{"compound": "trigonal Hf₂N₂S", "space_group": "P3̄m1, No. 164", "method": "r²SCAN", "remark": "without LO-TO splitting", "highest Γ-point phonon frequency [1/cm]": 620}
{"compound": "triclinic CrMg₂O₆W", "space_group": "P1, No. 1", "method": "r²SCAN+U", "remark": "without LO-TO splitting", "highest Γ-point phonon frequency [1/cm]": 777}